{"compound": "VTi2WC4 (11-20) surface", "space_group": "R3m, No. 160", "system": "4.5 Å slab", "method": "HSE12s", "theoretical band gap E_g [eV]": 0.00}
{"compound": "ErAl3(BO3)4", "space_group": "R32", "method": "r²SCAN", "longitudinal e_max [C/m2]": 0.92, "highest longitudinal piezoelectric charge constant d [pC/N]": 5.3, "maximum shear piezoelectric coefficient d [pC/N]": 11.9, "absolute value of the hydrostatic piezoelectric charge coefficient [pC/N]": 0.0, "longitudinal piezoelectric g constant maximised over direction [mV m/N]": 53.9, "maximum thickness-mode electromechanical coupling coefficient k_t² [%]": 2.3}
{"compound": "MgCu2SiTeSe3", "space_group": "Cm, No. 8", "system": "p-type carriers", "method": "HSE06 with spin–orbit coupling", "peak thermoelectric power factor per relaxation time at 300 K for a thermopower magnitude of 100 μV/K or more [×10¹⁰ W/(m K² s)]": 11}
{"compound": "AgAlTe2(110) (I-42d)/GaSb(110) (F-43m)", "method": "r²SCAN+rVV10 with dielectric-dependent hybrid r²SCAN band edges", "remark": "not checked against measurements", "valence-band offset (film minus the substrate) [eV]": -0.95, "conduction-band offset (film minus the substrate) [eV]": 0.76}
{"compound": "RhNiLaGe2", "space_group": "I-4m2, No. 119", "method": "r²SCAN", "product of resistivity and electron mean free path along the least favourable axis [×10⁻¹⁶ Ω m²]": 18.1, "spin polarization of the current [%]": 21}
{"compound": "CuLa2CsSe4", "space_group": "Cmcm, No. 63", "system": "point defect P_Se (next to 1 Cu), substituted fraction x = 1/16", "method": "r²SCAN", "substitution energy [eV]": 2.47}
{"compound": "MoZr3N6", "space_group": "Ibca, No. 73", "method": "r²SCAN", "net magnetic moment μ [μ_B/atom]": 0.00}
{"compound": "B5H9", "space_group": "I4mm, No. 107", "method": "r²SCAN+rVV10", "in-plane electron effective mass m*_ab [m_e]": 0.82, "effective electron mass in the c direction [m_e]": 4.3}
{"compound": "MnSO4·H2O", "space_group": "C2/c", "lab value": "Néel temperature 16 K (magnetic susceptibility), Curie-Weiss temperature -26 K (powder, magnetic susceptibility)", "method": "r²SCAN+U", "Néel point [K]": 15, "magnetic transition temperature from mean-field theory (MFT) [K]": 23, "Curie–Weiss temperature [K]": -25, "total magnon bandwidth W_mag [meV]": 2.5, "maximum magnon propagation speed [km/s]": 1.2, "spin-wave velocity along the slowest direction [km/s]": 0.77}
{"compound": "BaAg2SiS4", "space_group": "I-42m", "lab value": "a = 6.751, c = 7.996 Å (tetragonal)", "method": "HSE06", "theoretical density [g/cc]": 4.545, "mean nearest-neighbor separation [Å]": 2.390, "unit-cell parameter a [Å]": 6.763, "c [Å]": 8.138, "average S nearest-neighbor distance [Å]": 2.128}
{"compound": "Ba2MgIn4Sn3", "space_group": "P-4m2", "method": "r²SCAN", "mean net atomic charge of Ba from Bader analysis [e]": 1.29, "mean net atomic charge of Mg from Bader analysis [e]": 1.23, "mean net atomic charge of In from Bader analysis [e]": -0.52, "mean net atomic charge of Sn from Bader analysis [e]": -0.58}
{"compound": "PdTaTe5", "space_group": "Cmcm, No. 63", "method": "r²SCAN+rVV10", "ε_2 at 0.5 eV excluding the intraband (Drude) term": 54, "ε_2 at 0.75 eV excluding the intraband (Drude) term": 25, "ε_2 at 1 eV excluding the intraband (Drude) term": 19, "ε_2 at 1.25 eV excluding the intraband (Drude) term": 18, "ε_2 at 1.5 eV excluding the intraband (Drude) term": 15, "ε_2 at 2 eV excluding the intraband (Drude) term": 14}
{"compound": "GeSi2 (110) surface", "space_group": "I4_1/amd, No. 141", "system": "H-terminated 9.6 Å slab", "method": "r²SCAN+rVV10", "surface electron affinity χ [eV]": 3.60}
{"compound": "Rh4Mg4Ca3", "space_group": "Immm, No. 71", "method": "r²SCAN", "intensity reflection coefficient at 450 nm [%]": 54, "intensity reflection coefficient at 550 nm [%]": 53, "intensity reflection coefficient at 633 nm [%]": 56, "intensity reflection coefficient at 650 nm [%]": 57}
{"compound": "NiWP2", "space_group": "P6_3/mmc, No. 194", "method": "r²SCAN", "ε_2 at 0.5 eV excluding the intraband (Drude) term": 29, "ε_2 at 0.75 eV excluding the intraband (Drude) term": 33, "ε_2 at 1 eV excluding the intraband (Drude) term": 25, "ε_2 at 1.25 eV excluding the intraband (Drude) term": 20, "ε_2 at 1.5 eV excluding the intraband (Drude) term": 17, "ε_2 at 2 eV excluding the intraband (Drude) term": 17}
{"compound": "Al2CaO4", "space_group": "P2_1/m, No. 11", "method": "r²SCAN", "√⟨u²⟩ per Cartesian component for Ca at 298 K [Å]": 0.070, "√⟨u²⟩ per Cartesian component for Al at 298 K [Å]": 0.056, "√⟨u²⟩ per Cartesian component for O at 298 K [Å]": 0.063}
{"compound": "a-Al2O3 with a crystalline Au metal gate", "method": "r²SCAN with HSE06 band edges", "remark": "a learned potential made the glass; doubtful", "p-type barrier height [eV]": 3.101}
{"compound": "MnW2Ti2", "space_group": "I4/mmm, No. 139", "method": "r²SCAN", "site-projected magnetic moment of Ti [μB]": -0.48, "site-projected magnetic moment of W [μB]": 0.04, "site-projected magnetic moment of Mn [μB]": 3.03}
{"compound": "C2H2CuN3", "space_group": "P-1", "method": "r²SCAN+rVV10", "electron effective mass at 5° from [111] [m_e]": 1.1, "electron effective mass at 6° from [1−10] [m_e]": 1.8, "electron effective mass at 14° from [11−1] [m_e]": 3.0}
{"compound": "SnZnIr2", "space_group": "I4/mmm, No. 139", "system": "iridium-193 Mössbauer spectra", "method": "r²SCAN", "Ir Mössbauer isomer shift with respect to iridium metal [mm/s]": -1.21}
{"compound": "C4H14N3O12S2Tb", "space_group": "P-1, No. 2", "method": "r²SCAN+rVV10", "mean Bader basin volume V_Bader of N [Å3]": 5.8, "mean Bader basin volume V_Bader of H [Å3]": 5.4, "mean Bader basin volume V_Bader of Tb [Å3]": 13.1, "mean Bader basin volume V_Bader of C [Å3]": 10.8, "mean Bader basin volume V_Bader of O [Å3]": 15.6, "mean Bader basin volume V_Bader of S [Å3]": 15.6}
{"compound": "Rh2CoMg", "space_group": "Fm-3m, No. 225", "method": "r²SCAN", "V/N [Å^3/atom]": 13.8}
{"compound": "MnY2KO5", "space_group": "Immm, No. 71", "method": "r²SCAN+U", "V/N [Å^3/atom]": 13.5}
{"compound": "Au8Cu2Pd3", "space_group": "P2/m, No. 10", "method": "r²SCAN", "Fermi-level density of states [per eV per atom]": 0.31}
{"compound": "Ag2SrSe2", "space_group": "R-3m, No. 166", "method": "r²SCAN", "m_e* [m_e]": 0.12}
{"compound": "Hf3N4", "space_group": "C2/m, No. 12", "system": "point defect Al_Hf, 4i site at (0.23, 0, 0.73), under the growth conditions most favorable for the defect", "method": "r²SCAN with HSE06 band edges", "formation energy (E_F = E_g/2) [eV]": 2.94}
{"compound": "TaTi2SiC4", "space_group": "P3m1", "system": "-4.5% biaxial strain in the (10-10) plane", "method": "r²SCAN+rVV10", "density of states within about 0.2 eV of the Fermi energy [states/eV per atom]": 0.242, "strain energy per atom [meV/atom]": 54.08, "⟨σ_∥⟩ (tension positive) [GPa]": -15.29}
{"compound": "PdRh3La2Ge4", "space_group": "P-4m2, No. 115", "method": "r²SCAN", "unscreened Drude plasma energy [eV]": 3.93, "minimum unscreened plasma energy over polarizations [eV]": 2.49, "energy of the lowest plasmon mode [eV]": 12.80, "plasmonic FOM (−Re ε/Im ε) at 633 nm": 0.31, "α_s (opaque sample) [%]": 41, "light transmittance τ_v of a 10 nm layer [%]": 40}
{"compound": "MnYGeO5", "space_group": "P-1, No. 2", "method": "r²SCAN+U", "principal component of the electric field gradient at the yttrium site [×10²¹ V/m²]": -9.31, "EFG asymmetry parameter η at the Y site": 0.45, "principal component of the electric field gradient at the germanium site [×10²¹ V/m²]": -5.21, "EFG asymmetry parameter η at the Ge site": 0.65, "magnitude of e²qQ/h at the Ge site [MHz]": 24.7, "highest ν_NQR(Ge) [MHz]": 3.97}
{"compound": "YEr2Tl3S6", "space_group": "C2/m, No. 12", "method": "r²SCAN+rVV10 shifted to the HSE06 gap", "remark": "4f levels left out", "theoretical excess of the optical onset over the energy gap [eV]": 1.32, "lowest photon energy with direct absorption coefficient α_dir ≥ 10 μm⁻¹ [eV]": 3.69, "α_dir(589 nm) [per μm]": 0.00, "maximum theoretical PV efficiency for a 0.5-micrometer-thick absorber (direct absorption only) [%]": 1.3}
{"compound": "Bi2Ba2O5 (100) surface", "space_group": "P2_1/c, No. 14", "method": "band alignment in G0W0 (on r²SCAN's bands)", "surface G₀W₀ ionisation potential (IP) [eV]": 5.78, "surface G0W0 electron affinity [eV]": 2.57, "height of the G0W0 conduction band minimum above the proton reduction level at pH 7 [eV]": 1.46, "G0W0 driving force for oxygen evolution at pH 7 [eV]": 0.53, "lesser of the water reduction and oxidation margins at pH 7 from G_0W_0 band edges of the most stable face [eV]": 0.53}
{"compound": "CaGeSiO5 (110) surface", "space_group": "C2/c, No. 15", "system": "outermost layer O, subsurface Ca", "method": "r²SCAN", "outward relaxation of surface O atoms relative to the slab center [Å]": -0.38}